crystal; symmetry; method; result
Ga5NSb4; P4/mmm, No. 123; PET-OMAD-S (machine-learned potential); "unit cell volume (10 atoms) 215.8 Å³; volume per atom 21.58 Å³"
Co21Fe2B6; Fm-3m, No. 225; r2SCAN meta-GGA; "cell volume V 1124 Å³; number of formula units Z 4; volume per atom 9.690 Å³"
Co3YO6; C2/c, No. 15; r2SCAN meta-GGA; "conventional cell volume 429.2 Å³; number of atoms in the cell 40; volume per atom 10.73 Å³"
Na4H3F; P4/mmm, No. 123; SevenNet-l3i5 (machine-learned potential); "cell volume V 111.3 Å³; number of formula units Z 1"
UOBr4; I4/m, No. 87; r2SCAN+rVV10; "cell volume 363.1 Å³; number of formula units Z 2; volume per atom 30.26 Å³"
PtBa; Pm-3m, No. 221; DFT (PBE); "cell volume V 57.00 Å³; number of atoms in the cell 2; volume per atom 28.50 Å³"
NbZrBaKO6; F-43m, No. 216; DFT-LDA; unit cell volume (40 atoms) 529.9 Å³
tantalum borate (TaBO4); P4/nbm, No. 125; r2SCAN meta-GGA; unit cell volume (Z = 2) 96.24 Å³
enargite (Cu3AsS4); -; PET-OMat-S (machine-learned potential); "cell volume 297.5 Å³; number of atoms in the cell 16"
ditantalum nitride (Ta2N); I41/amd, No. 141; DFT-LDA; unit cell volume (12 atoms) 152.0 Å³
Au2La3RbO6; R-3m, No. 166; HSE06 hybrid DFT; "conventional cell volume (hexagonal axes) 701.3 Å³; number of formula units Z 3"
Na2AgAsS4; I-4; DFT (PBEsol); "unit cell volume 362.4 Å³; number of formula units Z 2; volume per atom 22.65 Å³"